Q: What does PET-OMat-S+D3(BJ) (machine-learned potential) give for Cd4Hg2SSe5 (space group No. 1)?
A: The unit cell volume (12 atoms) is 340.6 Å³.

Task: estimate the HSE06 result for ZrTaO4 (space group No. 14).
Answer: unit cell volume 148.0 Å³, number of formula units Z 2 and volume per atom 12.33 Å³